DFT results

| formula | space group | functional | result |
|---|---|---|---|
| AlB2N3 | Cm | SCAN+rVV10 | conventional cell volume 102.6 Å³; number of atoms in the cell 12; volume per atom 8.550 Å³ |
| titanium disulfide | I41/amd | SOGGA | volume of the unit cell 220.7 Å³; number of atoms in the cell 12 |
| Hf2NbTaTiC5 | Imm2 | r2SCAN | cell volume (Z = 2) 229.4 Å³ |
| IrOsSbTeSeS | P21 | r2SCAN+rVV10 | unit cell volume (Z = 2) 230.0 Å³ |
| ScPd6Ag | P4/mmm | r2SCAN | volume of the conventional unit cell (Z = 1) 124.8 Å³ |
| Y4SiTe4 | I4/m | r2SCAN | volume of the conventional unit cell 572.9 Å³; number of formula units Z 2 |
| CoPt2Si6 | P-3m1 | SevenNet-l3i5 (machine-learned potential) | unit cell volume 133.5 Å³; number of atoms in the cell 9 |
| CdSc2O4 | P-42m | HSE06 | unit cell volume (Z = 1) 116.9 Å³; volume per atom 16.70 Å³ |
| Ni2Sb3Te | Pm | r2SCAN | cell volume (6 atoms) 129.4 Å³ |
| Zr2BAs | Cmcm | MS1 | cell volume 267.3 Å³; number of formula units Z 4; volume per atom 16.71 Å³ |
| HfAuAl | F-43m | LDA | volume of the unit cell 235.3 Å³; number of atoms in the cell 12; volume per atom 19.61 Å³ |
| ScAgS2 | P3m1 | SevenNet-0+D3(BJ) (machine-learned potential) | unit cell volume (Z = 1) 80.44 Å³ |
| Ca2Rh5B2Sb | P4/mbm | r2SCAN | volume of the unit cell 291.6 Å³; number of atoms in the cell 20 |
| Li2AuSn | F-43m | PBEsol | volume of the unit cell (16 atoms) 266.7 Å³ |
| AgScTe2 | P-3m1 | r2SCAN+rVV10 | cell volume V (Z = 1) 104.0 Å³; volume per atom 26.00 Å³ |
| PbNi3Hf4O12 | Pm | PBE+U | conventional cell volume 242.8 Å³; number of atoms in the cell 20 |